{"compound": "tetragonal MgN4WZn2", "space_group": "I-42m, no. 121", "method": "PBEsol", "volume of the conventional unit cell (Z = 2) [Å³]": 196.4}
{"compound": "tetragonal O6PbSrTi2", "space_group": "I4mm, no. 107", "method": "MACE-MPA-0 (machine-learned potential)", "volume of the conventional unit cell (20 atoms) [Å³]": 254.4, "volume per atom [Å³]": 12.72}
{"compound": "KScSe2", "space_group": "R-3m", "method": "HSE06", "volume of the conventional unit cell (hexagonal axes) [Å³]": 314.0, "number of formula units Z": 3}
{"compound": "hexagonal Al6CoSn2", "space_group": "P-62m, no. 189", "method": "r2SCAN", "volume of the conventional unit cell (9 atoms) [Å³]": 164.1}